Computed values

Calculations on bcc copper with r2SCAN yield a unit cell volume of 22.94 Å³, a number of atoms in the cell of 2 and a volume per atom of 11.47 Å³. With r2SCAN, we obtain for PdRbCsBr₃Cl₃ in C2 a unit cell volume of 560.9 Å³ and a number of atoms in the cell of 18.